With DFT-r2SCAN, we obtain for Na<sub>2</sub>PdH<sub>6</sub> (space group Fm-3m, #225) a theoretical density of 2.74 g/cm3, an energy relative to competing phases of 0 meV per atom and an energy of cohesion of 2.50 eV/atom.

Calculations on Li<sub>4</sub>YbAs<sub>2</sub> (space group R-3m, #166) with DFT-PBEsol yield a theoretical density of 4.89 g/cm3 and a DOS(E<sub>F</sub>) of 0.56 per eV per atom.

With r²SCAN+U, we obtain for NaMnFeO<sub>4</sub> (space group Pc, #7) a theoretical density of 3.90 g/cm3 and an energy relative to competing phases of 26 meV per atom.

With DFT-PBE, we obtain for La<sub>3</sub>IrIn (space group Pm-3m, #221) a theoretical density of 6.83 g/cm3, an energy relative to competing phases of 132 meV per atom, an energy of cohesion of 4.91 eV/atom and a DOS(E<sub>F</sub>) of 1.45 per eV per atom.

Calculations on Ta<sub>4</sub>Ru<sub>3</sub>B<sub>3</sub> (space group P6<sub>3</sub>mc, #186) with DFT-PBEsol yield a theoretical density of 13.75 g/cm3 and a DOS(E<sub>F</sub>) of 0.64 per eV per atom.

When CaCl2 (Pnnm) is measured, the density is 2.15 g/cm³ (given as specific gravity) and the cohesive energy is 296 kcal/mol. With r²SCAN+rVV10, we obtain for CaCl2 (space group P-62m) a theoretical density of 2.77 g/cm3, an energy relative to competing phases of 47 meV per atom and an energy of cohesion of 4.37 eV/atom.

Calculations on Na<sub>2</sub>BeSi<sub>5</sub>O<sub>12</sub> (space group C2, #5) with DFT-r2SCAN yield a theoretical density of 2.48 g/cm3, an energy relative to competing phases of 26 meV per atom and an energy of cohesion of 6.04 eV/atom.

With r²SCAN+U, we obtain for LiCoP<sub>3</sub>O<sub>9</sub> (space group P2<sub>1</sub>, #4) a theoretical density of 3.24 g/cm3 and an energy relative to competing phases of 5 meV per atom.

Calculations on SnGe4Te5 (space group R3m) with r²SCAN+rVV10 yield a theoretical density of 6.20 g/cm3 and an energy of cohesion of 3.31 eV/atom.

Calculations on SrEuMgH<sub>6</sub> (space group P3m1, #156) with r²SCAN+rVV10 yield a theoretical density of 4.30 g/cm3, an energy relative to competing phases of 10 meV per atom and an energy of cohesion of 2.81 eV/atom.

Calculations on Ir2CuAl (space group Fm-3m) with DFT-r2SCAN yield a theoretical density of 14.98 g/cm3, an energy of cohesion of 5.85 eV/atom and a DOS(E<sub>F</sub>) of 0.966 per eV per atom.

With r²SCAN+rVV10, we obtain for MgHg3Se4 (space group I-42m) a theoretical density of 6.93 g/cm3, an energy relative to competing phases of 36 meV per atom and an energy of cohesion of 2.38 eV/atom.

Calculations on rhodium oxyhydroxide (space group Pmn2<sub>1</sub>, #31) with r²SCAN+rVV10 yield a theoretical density of 6.93 g/cm3 and an energy of cohesion of 4.53 eV/atom.

With DFT-r2SCAN, we obtain for BaCaNb<sub>4</sub>O<sub>8</sub> (space group P2/c, #13) a theoretical density of 5.97 g/cm3, an energy relative to competing phases of 38 meV per atom and an energy of cohesion of 6.63 eV/atom.

Calculations on Cs2NiCoO4 (space group C2) with r²SCAN+U yield a theoretical density of 5.18 g/cm3 and an energy relative to competing phases of 97 meV per atom.

With DFT-PBE, we obtain for CaZnSi (space group P6<sub>3</sub>/mmc, #194) a theoretical density of 3.47 g/cm3, an energy relative to competing phases of -53 meV per atom, an energy of cohesion of 2.98 eV/atom and a DOS(E<sub>F</sub>) of 0.17 per eV per atom.